Computed values

1. CsMnBr3 (P63/mmc): r2SCAN+U+rVV10 and HSE06 frequency ω of the strongest infrared-active mode 190 cm⁻¹, intensity of the strongest IR band 199 km/mol, infrared intensity sum 469 km/mol, highest polar longitudinal optical phonon frequency 216 cm⁻¹
2. BaSrPdAg3Ga4 (I212121): HSE average volume per atom 22.7 A^3/atom
3. Hf₃Pt₁₂In (P4/mmm, #123): r²SCAN bulk elastic modulus 239 GPa
4. Pm-3m CuAu3(111) on P3121 GaAsO4(0001): r2SCAN+rVV10 (remark: this method failed a lab check: work of separation) ideal work of separation (W_sep) 1.09 J m-2
5. Cu2SiS2Se (Imm2), (010) surface, 22.0 Å film: HSE E_vac − E_VBM 5.28 eV
6. CaAl2O4 (P21/m): r²SCAN energy above the convex hull 0.0 meV atom⁻¹, E_coh per atom 6.27 eV per atom, D_calc 3.63 g/cc; vs measured: CaAl2O4 (P21/c): density 2.98 g/cm³ (printed as relative density)
7. AlB₅N₆ (P3m1, #156), -2.4% biaxial strain in the (10-10) plane: r²SCAN energy difference ΔE with respect to the unstrained lattice 23.16 meV atom⁻¹, average of the two in-plane principal stresses (tension taken as positive) -23.85 GPa
8. SrMnF₅ (C2/c, #15): r2SCAN+U (remark: elastically unstable) C46 -2.2 GPa
9. RhZnCu4 (F-43m): PET-MAD-S 1.6 (machine-learned potential) bulk elastic modulus 142 GPa
10. Pa₂FePt₃Si₄ (P4̄m2, #115): r²SCAN density of states at the Fermi energy including spin-orbit interaction 0.37 per eV per atom
11. Ca₂ZnO₃ (Cmc2₁, #36), chlorine atom occupying an oxygen lattice site, site 8b at 0.15 0.18 0.51, in the growth that favours it most: r2SCAN with HSE06 band edges (remark: further charges may be stable) formation energy at the VBM for charge state -1 7.06 eV
12. Tl2Ag2GeTe4 (Fmm2): r2SCAN+rVV10 hole effective mass along the b axis 0.14 m0, c-axis hole effective mass 0.93 m0, effective hole mass parallel to a 2.5 m0
13. ScNiRh (Imma): r²SCAN n(Sc 3d) per atom summed over filled states 1.8, centre of gravity of the occupied Sc 3d states with respect to the Fermi energy -2.42 eV, n(Ni 3d) per atom summed over filled states 8.8, centre of gravity of the occupied Ni 3d states with respect to the Fermi energy -2.03 eV, n(Rh 4d) per atom summed over filled states 8.4, centre of gravity of the occupied Rh 4d states with respect to the Fermi energy -2.98 eV
14. P4₂/mnm MgF₂(100)/P4₂/nmc HfO₂(100) stack, fit 2: r2SCAN+rVV10 with HSE06 band edges VBM of MgF₂ relative to HfO₂ -3.11 eV, CBM of MgF₂ relative to HfO₂ 0.213 eV
15. LaCo₃O₆ (C2/m, #12): r2SCAN+U energy above the convex hull 6 meV atom⁻¹, D_calc 5.90 g/cc
16. CsKMnI₄ (P2₁/m, #11): HSE calculated bandgap energy 4.47 eV
17. CaTiSi₂O₇ (C2, #5): r2SCAN shifted to the HSE06 gap direct absorption onset at α = 1 μm⁻¹ 4.94 eV, calculated absorption onset energy minus bandgap 0.07 eV, direct absorption onset at α = 10 μm⁻¹ 5.16 eV, coefficient of direct absorption for 589 nm light 0.00 per μm, ideal solar cell efficiency for a 0.5 μm thick absorber with direct absorption only 0.0 %
18. Ba2CeZrS6 (P21/c): r2SCAN+rVV10 n(S 3p) per atom summed over filled states 4.9, normalized first moment of the occupied S 3p projected density of states about the VBM -1.52 eV
19. K8Ba4Y4Se11SI3Br (Pm): r²SCAN average volume per atom 33.8 A^3/atom
20. VCdBr4 (C2/m), spins parallel: rVV10 lattice parameter along the a axis 13.97 angstrom, b-axis lattice constant 3.937 angstrom, lattice parameter c 6.922 angstrom, D_calc 4.834 g/cc, mean nearest-neighbour distance 2.689 angstrom
21. CaScSe₂ (R3̄m, #166): PET-MAD-S 1.6 (machine-learned potential) formation enthalpy -2.01 eV per atom
22. AlCl₃ (C2/m, #12): RPBE calculated bandgap energy 5.24 eV
23. LaScSi (P4/nmm, #129): r²SCAN μ_La 0.34 μ_B, μ_Sc 0.45 μ_B, μ_Si -0.04 μ_B
24. MgAuO₂ (Cmmm, #65): r²SCAN calculated electronic band gap Eg with SOC included 0.00 eV
25. LuPu₂O₆ (Immm, #71): r2SCAN+U mean Lu Bader volume 11.5 Å³, mean Pu Bader volume 14.6 Å³, mean O Bader volume 12.0 Å³
26. Y₂Te₂S (Ibam, #72), at 300 K: r2SCAN+rVV10 a-axis κph within one 100 nm crystallite 1.3 W m-1 K-1, single-grain lattice thermal conductivity κl (b axis, 100 nm grain) 1.6 W m-1 K-1, lattice contribution to the thermal conductivity along c within one grain of size 100 nm 1.5 W m-1 K-1
27. Ga₂TaSbO₈ (Cmmm, #65): r²SCAN phonon cut-off frequency ν_max 847 cm⁻¹, phonon band centre 389 cm⁻¹, Debye temperature θD from the average phonon frequency 746 K, largest gap in the phonon spectrum 0 cm⁻¹, zero-point energy 72.4 meV atom⁻¹, specific isochoric heat capacity cv at T = 298 K 0.386 J/(g K)
28. CaIrGe₂ (Cmcm, #63): r²SCAN imaginary part of the interband dielectric function at 0.5 eV 38, imaginary part of the interband dielectric function at 0.75 eV 23, imaginary part of the interband dielectric function at 1 eV 26, imaginary part of the interband dielectric function at 1.25 eV 21, imaginary part of the interband dielectric function at 1.5 eV 14, imaginary part of the interband dielectric function at 2 eV 12
29. La₃AlTe₆ (Cmc2₁, #36): HSE calculated bandgap energy 1.77 eV
30. BaGaTaO₅ (C2/c, #15), electrons: r2SCAN+SOC S (600 K, doping 1e+18 cm⁻³) -592 μV K⁻¹, S (600 K, doping 1e+19 cm⁻³) -395 μV K⁻¹, S (600 K, doping 1e+20 cm⁻³) -216 μV K⁻¹, S (600 K, doping 1e+21 cm⁻³) -100 μV K⁻¹
31. K₂CuCl₄·2H₂O (P4₂/mnm, #136): r²SCAN spontaneous magnetization 0.054 T
32. WTe2 on MoSi2N4: r2SCAN+rVV10 E_bind 19.04 meV/Å^2, separation between the two sheets 3.621 angstrom, interface dipole barrier 0.132 eV